PET-MAD, anharmonic (SCPH), static frequency at 300 K, on a structure that the potential relaxed and DFT didn't run on Na2Au2Sn (space group No. 15), temperature: 300 finished: static-limit frequency of the softest q = 0 optical phonon at room temperature from SCPH with a machine-learned force field = 39 cm^-1